Computed values

According to SevenNet-0 (machine-learned potential), Ir2Cu3Al3 (P3m1) has a unit cell volume (8 atoms) of 116.6 Å³.
At the MS2 level, PbBi (Fm-3m) shows a unit cell volume of 259.6 Å³ and a number of formula units Z of 4.
According to DFT (PBEsol), Ca2Sn2GeP (P4mm) has a cell volume V of 154.5 Å³, a number of atoms in the cell of 6 and a volume per atom of 25.76 Å³.
At the r2SCAN meta-GGA level, VCrC (Fdd2) shows a conventional cell volume (Z = 16) of 498.7 Å³.
At the r2SCAN+D4 level, RhBi3 (Pnma) shows a conventional cell volume (16 atoms) of 433.9 Å³.
At the GFN1-xTB (tight binding) level, SnSi4Ge4C (Cm) shows a unit cell volume of 413.7 Å³, a number of atoms in the cell of 20 and a volume per atom of 20.69 Å³.
According to BLYP, wurtzite HgTe (P63mc) has a cell volume of 160.9 Å³ and a number of atoms in the cell of 4.
At the r2SCAN+rVV10 level, CsRbSiTe3 (C2/m) shows a unit cell volume of 1005 Å³ and a number of formula units Z of 4.
At the SevenNet-0 (machine-learned potential) level, Ti2AlN (R-3m) shows a unit cell volume (hexagonal axes, 12 atoms) of 159.8 Å³.
At the DFT (PBE) level, ZrSiC2 (P63mc) shows a cell volume (8 atoms) of 107.4 Å³ and a volume per atom of 13.42 Å³.
According to r2SCAN meta-GGA, FeNiSn4 (I422) has a volume of the unit cell of 228.6 Å³ and a number of atoms in the cell of 12.
According to PET-MAD-S 1.6 (machine-learned potential), Sc2Ru4GaSn (P4/mmm) has a unit-cell volume of 123.8 Å³ and a number of atoms in the cell of 8.
At the SCAN+rVV10 level, W2PtPd3 (Pmm2) shows a conventional cell volume of 87.57 Å³ and a number of formula units Z of 1.
According to DFT (PBEsol), In2NAs (P-4m2) has a volume of the unit cell of 84.59 Å³ and a number of atoms in the cell of 4.
At the DFT (PBEsol) level, Sr2CoB2O6 (C2/m) shows a unit cell volume of 246.1 Å³ and a number of atoms in the cell of 22.
According to r2SCAN+rVV10, FeGa2Se4 (P-42c) has a volume of the unit cell of 335.2 Å³, a number of formula units Z of 2 and a volume per atom of 23.94 Å³.
At the r2SCAN+U level, Mn3Fe9O16 (P2) shows a cell volume (28 atoms) of 305.5 Å³.
At the PET-OMat-S (machine-learned potential) level, stannite Cu2MnSnS4 (I-42m) shows a unit cell volume (16 atoms) of 329.3 Å³ and a volume per atom of 20.58 Å³.
According to PET-OMat-S (machine-learned potential), Sr4Ca4Sn3Ge (Pm) has a volume of the unit cell of 411.2 Å³ and a number of formula units Z of 1.
At the r2SCAN meta-GGA level, Sn2Pb3Se2Te3 (R3m) shows a volume of the conventional unit cell (hexagonal axes, 30 atoms) of 949.8 Å³.
According to DFT (PBEsol), Sn3Zn4S3Se4 (R3m) has a conventional cell volume (hexagonal axes, 42 atoms) of 967.4 Å³.
According to r2SCAN+D3(BJ), SiSSe (P2_1/c) has a unit cell volume of 298.7 Å³, a number of formula units Z of 4 and a volume per atom of 24.89 Å³.
At the DFT (PBEsol) level, Co4NiPtAl6 (C2/m) shows a unit cell volume of 286.4 Å³ and a number of atoms in the cell of 24.
According to DFT (PBEsol), Ag3VS3Te (R3m) has a unit cell volume (hexagonal axes, 24 atoms) of 623.6 Å³.
According to r2SCAN meta-GGA, ScPt4Al3 (R-3m) has a cell volume V (hexagonal axes) of 375.6 Å³ and a number of formula units Z of 3.
According to r2SCAN meta-GGA, AlCrRh4Ga2 (P4/mmm) has a cell volume (8 atoms) of 108.0 Å³.
At the r2SCAN meta-GGA level, Hg2Zn2S3Te (R3m) shows a cell volume (hexagonal axes) of 593.7 Å³, a number of formula units Z of 3 and a volume per atom of 24.74 Å³.
According to PBEsol+D3(BJ), Ga4B2As3Sb3 (P3m1) has a unit cell volume of 261.8 Å³ and a number of formula units Z of 1.
At the DFT (PBEsol) level, HfNiSi2 (Pmn2_1) shows a cell volume V (8 atoms) of 110.3 Å³.
At the DFT (PBEsol) level, Sc5In2N7 (C2/m) shows a unit-cell volume of 324.7 Å³ and a number of formula units Z of 2.
According to PET-OMAD-S (machine-learned potential), Sc2YN3 (Immm) has a cell volume of 146.6 Å³ and a number of atoms in the cell of 12.
At the r2SCAN+rVV10 level, Bi3Te2Se2 (C2/m) shows a unit cell volume (Z = 2) of 480.8 Å³.